DFT results

When LiHf2N3 (P-3m1) is calculated with DFT-PBEsol, the static relative permittivity is 32.3.

When Au replacing Ir (AuIr) in D019 WIr3 (P63/mmc) (1 in every 18 substituted) is calculated with optB86b-vdW, the D(E) averaged from about 0.4 eV below to about 0.4 eV above EF is 0.619 states/eV per atom.

When Ca3Y5 (P4/mmm) is calculated with DFT-r2SCAN, the 4d-projected electron count per Y site in the occupied bands is 2.1 and the barycentre of the filled part of the Y 4d band referenced to the Fermi energy is -0.92 eV.

We ran DFT-PBEsol on Zr5Sb4 (P63/mcm) (-3% biaxial strain in the (11-20) plane) (remark: doubtful) and found that its energy relative to the unstrained structure is 26.62 meV/atom.

We ran N12 on Hf2MoZn2 (Cmmm) and found that its D(E) averaged from about 0.4 eV below to about 0.4 eV above EF is 0.782 states/eV per atom.

When ordered Sr0.75Ca0.25O (Pm-3m) is calculated with r2SCAN with the gap of HSE06, with independent particles, the max. principal optical refractive index extrapolated to zero photon energy is 1.82 and the WDD single-effective-oscillator energy Eo is 9.9 eV.

When BaPdPtO6 (P312) (300 K) is calculated with DFT-r2SCAN, the κL is 5.9 W/(m K), the lattice thermal conductivity without isotope scattering is 6.0 W/(m K), the lattice thermal conductivity at a grain size of 100 nm is 4.6 W/(m K), the lattice thermal diffusivity is 2.8 mm²/s, the isochoric heat capacity per unit volume is 2.09 MJ/(m³ K) and the heat-capacity-weighted anharmonic linewidth-to-frequency ratio in percent is 1.1.

We ran DFT-HSE06 on YAgPb2S4 (P2/m) (on the lattice of YAgSn2S4) and found that its calculated band gap Eg is 1.65 eV.

We ran DFT-HSE06 on LaSbS3 (Pnma) and found that its calculated minimum direct energy gap is 1.82 eV.

When ZrCr2Al4 (I4/mmm) is calculated with DFT-r2SCAN, the closest Cr–Cr contact distance is 2.55 Å, the closest Al–Al contact distance is 2.58 Å and the shortest Zr–Al distance is 2.84 Å.

When MoW3Te8 (Imm2) (+2% biaxial strain in the (010) plane, other dimensions held) is calculated with DFT (LDA), the calculated smallest direct gap is 0.802 eV.

When MgNiP (P-62m) is calculated with DFT-r2SCAN, the Ni 3d partial density of states at the Fermi level per eV per Ni atom is 0.83 and the P 3p partial density of states at the Fermi level per eV per P atom is 0.42.